Within vdW-DF3-opt2, BaPbI (R3̄m) is found to have a conventional cell volume (hexagonal axes, 18 atoms) of 803.9 Å³.
CsRh4Pb4 (I4/m) was studied in GGA-PBE, where its cell volume V (18 atoms) equals 501.1 Å³.